Calculated properties

Within PBEsol, SiSn in R-3m is found to have a volume of the unit cell (hexagonal axes, 12 atoms) of 320.3 Å³.